Computed values

* Cr₁₁NiS₁₆ in P-1: DFT (r2SCAN) elastic constant (C24) -3.3 GPa, elastic constant (C25) 2.3 GPa, elastic constant (C26) -0.8 GPa, elastic constant (C34) -9.8 GPa, elastic constant (C35) -8.9 GPa, elastic constant (C36) -9.1 GPa
* Zn₃Fe₂Se₆O₁₈ in P2₁/c: r2SCAN+U elastic constant (C46) -2.3 GPa